When silver tellurate (space group Fd-3m) is calculated with r2SCAN, the mass that the first step gives off as O2 is 2.9 %.